DFT results

## SrMnRhP$_{2}$ in I-4m2
r²SCAN results
states at the Fermi level: 0.39 per eV per atom